First-principles data

BeCd4S5 in I-4 / r2SCAN meta-GGA / lattice thermal conductivity along a at 300 K by the Boltzmann equation in r2SCAN 6.30 W/(m K) / lattice thermal conductivity along b at 300 K by the Boltzmann equation in r2SCAN 6.30 W/(m K) / lattice thermal conductivity along c at 300 K by the Boltzmann equation in r2SCAN 5.11 W/(m K) / free path beyond which half of the heat is carried at 300 K by the Boltzmann equation in r2SCAN 200.9 nm / mean lattice thermal conductivity with one isotope of each element at 300 K by the Boltzmann equation in r2SCAN 6.02 W/(m K) / share of the heat-carrying phonons' scattering that is by four-phonon collisions at 300 K by the Boltzmann equation in r2SCAN 11.7 %
AlGa2N3 in Imm2 / r2SCAN meta-GGA / lattice thermal conductivity along a at 300 K by the Boltzmann equation in r2SCAN 149.62 W/(m K) / lattice thermal conductivity along b at 300 K by the Boltzmann equation in r2SCAN 113.78 W/(m K) / lattice thermal conductivity along c at 300 K by the Boltzmann equation in r2SCAN 116.80 W/(m K) / free path beyond which half of the heat is carried at 300 K by the Boltzmann equation in r2SCAN 376.0 nm / mean lattice thermal conductivity with one isotope of each element at 300 K by the Boltzmann equation in r2SCAN 136.72 W/(m K) / share of the heat-carrying phonons' scattering that is by four-phonon collisions at 300 K by the Boltzmann equation in r2SCAN 2.4 %
VLi2F4 in Imma / r2SCAN meta-GGA (remark: without scattering by spins) / lattice thermal conductivity along a at 300 K by the Boltzmann equation in r2SCAN 4.44 W/(m K) / lattice thermal conductivity along b at 300 K by the Boltzmann equation in r2SCAN 6.77 W/(m K) / lattice thermal conductivity along c at 300 K by the Boltzmann equation in r2SCAN 5.16 W/(m K) / mean lattice thermal conductivity with one isotope of each element at 300 K by the Boltzmann equation in r2SCAN 5.47 W/(m K) / lattice thermal conductivity in its best direction at 300 K by the Boltzmann equation in r2SCAN 6.77 W/(m K)
wurtz-stannite CdAg2SiS4 / r2SCAN meta-GGA / lattice thermal conductivity along a at 300 K by the Boltzmann equation in r2SCAN 0.81 W/(m K) / lattice thermal conductivity along b at 300 K by the Boltzmann equation in r2SCAN 0.62 W/(m K) / lattice thermal conductivity along c at 300 K by the Boltzmann equation in r2SCAN 0.75 W/(m K) / free path beyond which half of the heat is carried at 300 K by the Boltzmann equation in r2SCAN 31.0 nm / mean lattice thermal conductivity with one isotope of each element at 300 K by the Boltzmann equation in r2SCAN 0.73 W/(m K) / share of the heat-carrying phonons' scattering that is by four-phonon collisions at 300 K by the Boltzmann equation in r2SCAN 27.6 %